formula & space group & theory & result \\
\hline
PbFePuO$_{5}$ & C2/c, No. 15 & r2SCAN+U & energy above hull 98 meV/atom; density 7.85 g/cm³; formation energy with spin-orbit coupling -2.189 eV/atom \\
Hf2Zr3In3 & Immm & r²SCAN & permittivity at 633 nm (ε1) -0.04; permittivity at 633 nm (ε2) 21 \\
Ti$_{2}$MnCoIr$_{2}$Al$_{2}$ & P-4m2, No. 115 & r²SCAN & shear modulus 86.4 GPa; Young's modulus 222 GPa; Poisson ratio 0.28; density 9.67 g/cm³; hydrostatic bulk modulus 171 GPa; universal anisotropy index 1.6 \\
HfTiO4 & P-1 & r2SCANh & volume 10.8 Å³/atom \\